Simulation summary

GGA-PBEsol gives rock salt scandium antimonide a unit cell volume (Z = 4) of 196.0 Å³. PET-MAD-S 1.6+D3(BJ) (machine-learned potential) predicts that ordered Sc₀.₈Ga₀.₂N in No. 139 has a volume of the conventional unit cell (20 atoms) of 216.5 Å³. r2SCAN+U gives CrSb(SeO₃)₄ in No. 14 a volume of the conventional unit cell (Z = 2) of 518.8 Å³. GGA-PBEsol gives Ca₅Pt₂Sn in No. 140 a unit cell volume (Z = 4) of 856.7 Å³. PET-OMat-S+D3(BJ) (machine-learned potential) gives ScBrI₂ in No. 8 a volume of the unit cell of 328.8 Å³, a number of atoms in the cell of 8 and a volume per atom of 41.09 Å³. r2SCAN+rVV10 gives BaCd in No. 221 a unit cell volume of 73.90 Å³, a number of atoms in the cell of 2 and a volume per atom of 36.95 Å³. r2SCAN+rVV10 gives La₃Y₂Bi₃ in No. 193 a unit cell volume of 513.4 Å³, a number of atoms in the cell of 16 and a volume per atom of 32.09 Å³. LAK gives diamond-cubic Ge in Fd-3m a unit cell volume of 194.4 Å³ and a number of atoms in the cell of 8.